Calculated properties

[r²SCAN+rVV10] RbNaTl2Br8 (#82): principal component of the electric field gradient at the rubidium site = 0.145 ×10²¹ V/m², η_Q(Rb) = 0.00, magnitude of e²qQ/h at the Rb site = 0.470 MHz, max. NQR freq. (Rb) = 0.235 MHz, principal component of the electric field gradient at the sodium site = 0.22 ×10²¹ V/m², η_Q(Na) = 0.00
[r²SCANh] BaZrSe3 (Pnma): atomic volume = 28 Å3/atom
[DFT (PBEsol)] Al8PAs3Sb4 (#5), uniaxially strained by -1.5% along [010]: effective mass of electrons = 0.33 mₑ
[DFT (r2SCAN)] LiGaSi2O6 (C2/c), (100) surface, ending in O over LiGa, from the bulk band edges: VBM depth below vacuum = 8.4 eV
[r²SCAN+rVV10] Ru2Pd3Sb5 (#11): atomic volume = 19 Å3/atom
[r²SCAN shifted to the HSE06 gap] NaNpO2(AsO4) (#2): direct absorption edge (α = 1 μm⁻¹) = 4.98 eV, calculated absorption onset energy minus bandgap = 1.26 eV, direct absorption edge (α = 10 μm⁻¹) = 5.42 eV, 589 nm absorption coefficient due to k-conserving transitions = 0.00 per μm, photovoltaic efficiency limit of a 0.5 μm film from direct optical transitions = 0.0 %
[DFT (r2SCAN)] In4Ga (P-1): C24 = -4.3 GPa, C25 = -1.7 GPa, C26 = 1.8 GPa, C34 = -2.4 GPa, C35 = 0.9 GPa, C36 = -1.6 GPa
[hybrid DFT (HSE06)] ScIrCo4 (F-43m) (remark: doubtful: the run may have ended in a false, metastable or unconverged electronic or spin state): lowest zone-centre optic mode frequency (negative when imaginary) = -330.0 1/cm
[RPBE] Tl3PS4 (thallium tetrathiophosphate) (#62) (remark: it relaxed far from the starting structure): formation energy from the elements = -0.4 eV atom⁻¹
[r²SCAN+rVV10] Li2SrI4 (#12): principal component of the electric field gradient at the lithium site = -0.037 ×10²¹ V/m², η_Q(Li) = 0.94, magnitude of e²qQ/h at the Li site = 0.036 MHz, max. NQR freq. (Li) = 0.020 MHz, principal component of the electric field gradient at the strontium site = 1.92 ×10²¹ V/m², η_Q(Sr) = 0.49
[DFT (r2SCAN)] Ga2AlPSb2 (Imm2): atomic volume = 26 Å3/atom
[vdW-DF2] ordered Ge0.5Si0.5O2 (#65), -0.8% isotropic strain within the (010) plane: calculated energy gap = 2.2 eV